Calculated properties

Task: estimate the HSE result for Li4IrO4 (space group C2/m, no. 12) (remark: not the ground state).
Answer: unit cell volume 226.1 Å³ and number of atoms in the cell 18

Q: What does r2SCAN+U give for TlPuO3 (space group Fd-3m, no. 227)?
A: The cell volume is 1435 Å³, the number of formula units Z is 16 and the volume per atom is 17.94 Å³.

Q: What does GGA-PBEsol give for Ga4Al3As7 (space group R3m)?
A: The volume of the conventional unit cell (hexagonal axes, Z = 3) is 955.0 Å³ and the volume per atom is 22.74 Å³.

Task: estimate the r²SCAN result for Ag3PO4 (space group P-43m, no. 215).
Answer: volume of the conventional unit cell (8 atoms) 114.1 Å³ and volume per atom 14.26 Å³

Task: estimate the r²SCAN result for LiGaSn (space group P6_3mc, no. 186).
Answer: unit-cell volume 125.2 Å³, number of atoms in the cell 6 and volume per atom 20.86 Å³

Task: estimate the LDA result for ZnSnPAs (space group P3m1).
Answer: volume of the unit cell (Z = 1) 91.62 Å³ and volume per atom 22.91 Å³

Q: What does MACE-MPA-0 (machine-learned potential) give for ScGa2AlO6 (space group C2/c)?
A: The cell volume (Z = 4) is 443.4 Å³.

Task: estimate the r²SCAN result for SrRuPdSn2 (space group P4/nmm, no. 129).
Answer: volume of the unit cell 228.7 Å³ and number of formula units Z 2

Task: estimate the r²SCAN result for Hf3Ni4Si4 (space group Immm, no. 71).
Answer: unit cell volume (Z = 2) 304.5 Å³

Q: What does r²SCAN give for Zn3AsTe2 (space group Cc, no. 9)?
A: The conventional cell volume is 626.9 Å³, the number of formula units Z is 4 and the volume per atom is 26.12 Å³.

Task: estimate the r²SCAN result for Zn3HfSnO7 (space group I4mm, no. 107).
Answer: volume of the unit cell 305.1 Å³ and number of formula units Z 2

Task: estimate the r²SCAN result for Mg2NiB2 (space group P4/mbm, no. 127).
Answer: unit-cell volume 111.7 Å³, number of formula units Z 2 and volume per atom 11.17 Å³

Task: estimate the GGA-PBEsol result for InGaAlAs3 (space group P1, no. 1).
Answer: unit-cell volume 588.9 Å³, number of atoms in the cell 24 and volume per atom 24.54 Å³

Q: What does r²SCAN give for Fe4CoPdNi2 (space group I4mm, no. 107)?
A: The conventional cell volume (16 atoms) is 190.9 Å³.

Q: What does GGA-PBE give for Sr2HfSnO6 (space group I4/m, no. 87)?
A: The volume of the unit cell (20 atoms) is 276.7 Å³.

Q: What does PET-OMat-S+D3(BJ) (machine-learned potential) give for AuBr (space group P42/ncm)?
A: The unit cell volume is 217.5 Å³, the number of atoms in the cell is 8 and the volume per atom is 27.18 Å³.

Q: What does GGA-PBE give for MnHgSe2 (space group Cm, no. 8)?
A: The cell volume (Z = 2) is 220.6 Å³.

Task: estimate the PET-OMat-S (machine-learned potential) result for In2NP (space group P3m1, no. 156).
Answer: volume of the unit cell 84.12 Å³ and number of formula units Z 1

Task: estimate the GAM result for Sr3Sb2P (space group P-62m, no. 189).
Answer: cell volume 429.2 Å³ and number of atoms in the cell 12

Task: estimate the r2SCAN+U result for KMn3O6 (space group Cmcm, no. 63).
Answer: volume of the unit cell 566.4 Å³ and number of atoms in the cell 40

Q: What does r2SCAN-L give for β-Cr2N (space group P-31m)?
A: The unit-cell volume (Z = 3) is 86.45 Å³.

Task: estimate the PET-OMAD-S (machine-learned potential) result for rutile (TiO2).
Answer: volume of the unit cell 61.90 Å³ and number of formula units Z 2

Q: What does r²SCAN give for Cu3AlNi2 (space group P3m1, no. 156)?
A: The unit cell volume is 69.53 Å³ and the number of atoms in the cell is 6.

Q: What does GGA-PBEsol give for CsAlCl2Br2 (space group R3m)?
A: The conventional cell volume (hexagonal axes) is 534.3 Å³, the number of formula units Z is 3 and the volume per atom is 29.68 Å³.